Computed values

Crystal, Space group, Method, Remark, Magnetic moment [μB/formula unit]
trigonal Cu₃Co₄Ge₂, No. 164, LDA, another spin order may be lower, 1.59
orthorhombic Zr₅Rh₂In₄, No. 55, r2SCAN, -, 0.00
tetragonal Cs₂CrClBr₅, No. 107, r2SCAN+SOC, another spin order may be lower, 2.2
trigonal K₂Li₆Pd, No. 164, r2SCAN, -, 0.00